crystal	space group	functional	ε2^inter(0.5 eV)	ε2^inter(0.75 eV)	ε2^inter(1 eV)	ε2^inter(1.25 eV)	ε2^inter(1.5 eV)	ε2^inter(2 eV)
cubic TaTc	Pm-3m	r2SCAN meta-GGA	10	4.3	7.8	9.8	14	39
monoclinic NiCu2Ga8	C2/m	r2SCAN meta-GGA	146	76	67	51	40	25